First-principles data

Na2SiO3 in Cmc21
functional: r²SCAN
maximum electro-optic figure of merit n³r: 1.44 pm/V
maximum n³r/ε with ε along the applied field: 0.23 pm/V